Calculated properties

When Mo2S3Se (space group No. 164) (+1% (0001) biaxial strain) is calculated with HSE06@PBE, the calculated smallest direct gap is 2.076 eV.

We ran PBE+D3(BJ) on a freestanding sheet of BiSbTe3 (space group No. 11) (2L) and found that its cleavage energy is 0.47 J/m².